With GGA-PBEsol, we obtain for NiCoFeMn in No. 119 (remark: doubtful) a unit-cell edge length a of 3.457 Å, a lattice parameter c of 7.080 Å, a ρ of 8.966 g/cm³, a ⟨d_NN⟩ of 2.444 Å, an average bond length from Mn to its 12 closest atoms of 2.464 Å and an average bond length from Fe to its 12 closest atoms of 2.464 Å.
With PET-MAD-S 1.6 (machine-learned potential), we obtain for Ga3AuZr2 in No. 166 (+1.2% biaxial strain in the (11-20) plane) an E_strained − E_unstrained of 4.185 meV atom⁻¹ and a mean in-plane stress (negative in compression) of 3.182 GPa.
Calculations on CuFe2Hf5 in No. 99 with r²SCAN yield an average volume per atom of 17.4 Å³/atom.
With r²SCAN, we obtain for Au3Pd4Sb in No. 139 an interband ε_2 at 3 eV of 9.2 and an interband ε_2 at 5 eV of 7.1.
Calculations on Ni2In-type SrF2 in P63/mmc with r²SCAN-L yield an onset of the high-absorption region (α ≥ 10/μm) of 7.829 eV, an optical reflectance for 589 nm light of 5.094 %, a real refractive index (589 nm) of 1.583, an absorption index k at 589 nm of 0.000, a real refractive index (193 nm) of 1.760 and an absorption index k at 193 nm of 0.002. In the lab, SrF2 (Fm-3m) shows a refractive index of 1.438 (single crystal, at 589 nm, undoped, refractometer).
With r²SCAN, we obtain for Al3Ga2Ag2 in No. 2 an occupation n_3p per Al atom of 2.1 and a DOS-weighted average of E − E_F over occupied Al 3p states of -4.57 eV.
Calculations on YPt5Al2 in I4/mmm with r²SCAN yield an unscreened intraband plasma energy of 4.13 eV, a minimum unscreened ħω_p over polarizations of 4.05 eV, a ħω of the lowest plasmon of 16.27 eV, a solar absorptance α_s (opaque) of 46 %, a T_lum (film thickness 10 nm) of 20 % and a width of the hyperbolic frequency range of 0.00 eV.
With r²SCAN, we obtain for Ti5TaRh4 in P4/mmm an average Bader volume per Ti atom of 10.0 Å3, an average Bader volume per Ta atom of 21.8 Å3 and an average Bader volume per Rh atom of 20.2 Å3.
With r²SCAN, we obtain for Pd3Ba in No. 166 a saturation magnetization of 0.036 T and a spin polarization P at the Fermi energy of -13 %.
Calculations on Ga2TlNaCl8 in No. 148 with r²SCAN+rVV10 shifted to the HSE06 gap yield a static index of refraction (electronic only) of 1.77, a high-frequency dielectric constant ε_∞ of 3.12, a real refractive index (589 nm) of 1.79, a long-wavelength birefringence of 0.006, a Δn(589 nm) of 0.007 and an Abbe no. of 39.
Calculations on TaNCl2 in No. 176 with HSE yield a calculated band-gap energy of 3.16 eV.
Calculations on BaVF7 in P21/m with r²SCAN yield a high-frequency edge of the phonon DOS of 716 cm-1, a highest zone-center longitudinal optical phonon frequency of 716 cm-1, a ⟨ω_ph⟩ of 296 cm-1, a T_D derived from the average phonon frequency of 568 K, a width of the largest phonon bandgap of 68 cm-1 and an E_ZPE of 55.1 meV atom⁻¹.